crystal, space group, functional, onset of direct absorption at 10 per μm [eV], direct absorption at 589 nm [per μm], efficiency of an ideal solar cell 0.5 μm thick by direct absorption [%]
Cs2KTlCl6 (cesium potassium thallium chloride), Fm-3m, r2SCAN+rVV10 shifted to the HSE06 gap, 4.47, 0.00, 0.0
Fr2NaIrF6 (francium sodium iridium fluoride), Fm-3m, r2SCAN shifted to the HSE06 gap, 8.51, 0.00, 0.0